Calculated properties

When orthorhombic Cd$_{3}$YbO$_{4}$ (No. 65) is calculated with DFT (r2SCAN), the PDOS(E$_{F}$) of ytterbium 5d orbitals per eV per atom of Yb is 0.024, the PDOS(E$_{F}$) of ytterbium 4f orbitals per eV per atom of Yb is 4.22, the PDOS(E$_{F}$) of cadmium 4d orbitals per eV per atom of Cd is 0.001 and the PDOS(E$_{F}$) of oxygen 2p orbitals per eV per atom of O is 0.054.
When orthorhombic Fe$_{11}$MoY (No. 44) is calculated with DFT (r2SCAN), the PDOS(E$_{F}$) of yttrium 4d orbitals per eV per atom of Y is 0.44, the PDOS(E$_{F}$) of molybdenum 4d orbitals per eV per atom of Mo is 1.51 and the PDOS(E$_{F}$) of iron 3d orbitals per eV per atom of Fe is 0.45.
We ran DFT (r2SCAN) on cubic IrCeNaH$_{6}$ (No. 216) and found that its PDOS(E$_{F}$) of cerium 5d orbitals per eV per atom of Ce is 0.45, its PDOS(E$_{F}$) of cerium 4f orbitals per eV per atom of Ce is 2.25, its PDOS(E$_{F}$) of iridium 5d orbitals per eV per atom of Ir is 0.31 and its PDOS(E$_{F}$) of hydrogen 1s orbitals per eV per atom of H is 0.030.
When orthorhombic GaZr$_{5}$ (No. 65) is calculated with DFT (r2SCAN), the PDOS(E$_{F}$) of zirconium 4d orbitals per eV per atom of Zr is 1.17, the PDOS(E$_{F}$) of gallium 4s orbitals per eV per atom of Ga is 0.018 and the PDOS(E$_{F}$) of gallium 4p orbitals per eV per atom of Ga is 0.25.